First-principles data

CsZnBiF6 in P312, -1% biaxial strain in the (10-10) plane | G0W0+BSE | electron–hole binding energy of the lowest direct excitonic state 1.799 eV | E_opt (first bright exciton) 6.307 eV | n(589 nm) with excitonic effects 1.533
r-BN in R3m, No. 160 | HSE06+BSE | electron–hole binding energy of the lowest direct excitonic state 0.846 eV | E_opt (first bright exciton) 5.184 eV | n(589 nm) with excitonic effects 2.207; vs measured: BN (hexagonal, P63/mmc): exciton binding energy 130 meV; BN (phase not stated): refractive index 2.117 (at 589 nm, cation coordination 4, mean if anisotropic)
HfZrO₄ in P2₁/m, No. 11 | HSE06+BSE | electron–hole binding energy of the lowest direct excitonic state 0.543 eV | E_opt (first bright exciton) 5.596 eV | n(589 nm) with excitonic effects 2.208
LaLuCl₂Br₄ in C2, No. 5 | HSE06+BSE (remark: doubtful) | electron–hole binding energy of the lowest direct excitonic state 1.725 eV | E_opt (first bright exciton) 3.940 eV | n(589 nm) with excitonic effects 1.869
C₁₀H₁₆N₂O₂ in P1̄, No. 2, at 0.5 GPa | G0W0+BSE | electron–hole binding energy of the lowest direct excitonic state 1.348 eV | E_opt (first bright exciton) 3.903 eV | n(589 nm) with excitonic effects 1.761
CsRbHCl in R3m, No. 160, -0.8% biaxial strain in the (0001) plane | G0W0+BSE | electron–hole binding energy of the lowest direct excitonic state 1.228 eV | E_opt (first bright exciton) 4.536 eV | n(589 nm) with excitonic effects 1.714
AgNCO in Cmcm, No. 63 | G0W0+BSE | electron–hole binding energy of the lowest direct excitonic state 0.638 eV | n(589 nm) with excitonic effects 2.187
KAgSiF6 in P312, on the lattice of RbAgSiF6 | HSE06+BSE | electron–hole binding energy of the lowest direct excitonic state 3.221 eV